Simulation summary

RbKBeI₄ in P2₁/m / r²SCAN+rVV10 / calculated minimum direct band gap with spin-orbit coupling: 4.27 eV
PbZrO₄ in I4₁/a / r2SCAN meta-GGA / calculated minimum direct band gap with spin-orbit coupling: 2.07 eV
Rb2TlSb in P21/m / r²SCAN+rVV10 / calculated minimum direct band gap with spin-orbit coupling: 0.59 eV
SrHfTe₃ in C2/m / r²SCAN+rVV10 / calculated minimum direct band gap with spin-orbit coupling: 1.24 eV